silver(I) arsenate (Ag3AsO4) (R3c, rhombohedral), H(O) (1-fold site), site fraction 1/16
functional: LDA
remark: doubtful: it includes the strain energy of another functional's geometry
ΔE_sub: 2.67 eV

Na5BrI4 (I4/mmm), S substituting for I (site 2 of 2), 1 in 12
functional: r2SCAN
ΔE_sub: 2.48 eV

chalcopyrite CuBSe2, Hg(B), site fraction 1/8
functional: PBEsol
ΔE_sub: 0.89 eV

ReSTe (F-43m, cubic), Ge(Re), site fraction 1/16
functional: SCAN
remark: doubtful: it includes the strain energy of another functional's geometry
ΔE_sub: 1.48 eV

PdNiGe (P4/nmm, tetragonal), Sn(Ge), site fraction 1/8
functional: vdW-DF3-opt1
ΔE_sub: 0.63 eV

Ca2IrPt3Al4 (C222, orthorhombic), Sn(Al) (site 1 of 3), site fraction 1/12
functional: HSE06
ΔE_sub: 0.84 eV

Sr2GeTe4 (Ama2, orthorhombic), Sb(Te) (site 3 of 3), site fraction 1/16
functional: HSE06
ΔE_sub: 1.95 eV

ZrS3 (P21/m), Ge substituting for S (site 2 of 3), 1 in 24
functional: rev-vdW-DF2
remark: doubtful
ΔE_sub: 1.91 eV

6R-TaSe2 (R3m), Te substituting for Se (site 1 of 4), 1 in 16
functional: HSE06+D3(BJ)
remark: doubtful: the cells may differ in a second way, such as a distortion that only some of them made, so their differences needn't come from the stated change
ΔE_sub: 0.64 eV

hafnium triselenide (HfSe3), S(Se) (3-fold site) in a sheet, site fraction 1/48
functional: PBEsol
ΔE_sub: -0.26 eV

chalcopyrite silver aluminium selenide, Sb(Se), site fraction 1/16
functional: r2SCAN
ΔE_sub: 2.31 eV

La8Sn5P (I-4), Pb substituting for Sn (site 1 of 2), 1 in 10
functional: PBEsol
ΔE_sub: 0.36 eV

NiAs-type MgTe (P63/mmc), Cl substituting for Te, 1 in 36
functional: PBEsol
ΔE_sub: -0.37 eV

V4AuC2S (P-6m2, hexagonal), Ti(V) (site 2 of 2), site fraction 1/16
functional: HSE06
ΔE_sub: -0.91 eV

PdZnIn4 (P4/mmm, tetragonal), Tl(In), site fraction 1/16
functional: r2SCAN
ΔE_sub: 0.52 eV

CaScCuS3 (Cmcm, orthorhombic), Pb(Sc), site fraction 1/6
functional: r2SCAN
ΔE_sub: 5.36 eV